DFT results

1. Y3Mg3CuAuAl in No. 174: r2SCAN volume of the conventional unit cell (Z = 1) 203.6 Å³